Calculated properties

Y2BiSb (R-3m) | PBEsol + spin-orbit coupling | critical temperature for superconductivity with Coulomb parameter μ* = 0.10: 0.00 K | critical temperature for superconductivity with Coulomb parameter μ* = 0.16: 0.00 K
ScAgAl (P-62m) | r²SCAN | D(EF): 0.33 per eV per atom
C9H9Cl3 (P-1) | r²SCAN+rVV10 | stiffness coefficient c24: 0.5 GPa | stiffness coefficient c25: -2.3 GPa | stiffness coefficient c26: -0.5 GPa | stiffness coefficient c34: 0.8 GPa | stiffness coefficient c35: -7.6 GPa | stiffness coefficient c36: -0.7 GPa
BaPtSn2 (R-3m) | r²SCAN | ρλ figure of merit along the worst transport axis: 40.3 ×10⁻¹⁶ Ω m²
ScAg2Al (P63/mmc) | r²SCAN | D(EF): 0.55 per eV per atom
film of C15 ScNi2(111) on L10 MnPt(110) | r²SCAN+rVV10 | ideal work of separation: 3.78 J/m2 | shortest interatomic distance across the interface: 2.39 angstrom | interfacial contact potential: 0.25 eV
Cu2CdGeTe3.6Se0.4 (I-42m), random solid solution | r²SCAN+rVV10 | formation enthalpy: -0.21 eV per atom
HfTaSnSe6 (P3m1) | rev-vdW-DF2 | atomic volume: 24.3 A^3/atom
zeta′-Au5Sn, under biaxial strain of -1.5% in the (0001) plane | PBEsol | calculated band gap: 0.00 eV [lab value: unstrained Au5Sn (R32): band gap = 0 eV (a metal, no gap)]
SrAgZn (Imm2), (101) surface, ending in half a plane of Ag over Sr | r²SCAN | electron work function: 3.21 eV
MnTi3Sb2(PO4)6 (P1) | r²SCAN+U | atomic volume: 13.5 A^3/atom
InAs/GaSb on GaAs0.1875Sb0.8125(001) | HSE06 + spin-orbit coupling | conduction band offset Ec(second layer) − Ec(first layer): 0.971 eV | valence band offset Ev(first layer) − Ev(second layer): -0.620 eV | calculated band gap of the first layer: 0.310 eV | calculated band gap of the second layer: 0.662 eV [lab value: the interface of GaSb with InAs: valence band offset = 0.51 eV (in size, (100) face, InAs grown on GaSb at about 500 C, optical); the interface of InAs with GaSb: conduction band offset = 0.88 eV (GaSb's edge is the higher, 300 K)]
Ba23SrBi15O60(NO4) (R3m) | r²SCAN | atomic volume: 18.1 A^3/atom
rhombohedral NiF3 (R-3c) | r²SCAN (remark: doubtful: the cell's symmetry or starting geometry may have kept it from a lower structure) | maximum phonon frequency at Γ (simulation cell): 573.8 1/cm
Mg4SnSe2Te3 (R3m), under biaxial strain of -1% in the (0001) plane | HISS+SOC | calculated band gap: 0.43 eV
LaYV2O8 (I-4m2), at 3 GPa | r²SCAN | total (electronic + ionic) dielectric constant: 11.4